ordered Mg0.5Zn0.5O (space group No. 156); DFT (LDA); unit cell volume (12 atoms): 139.7 Å³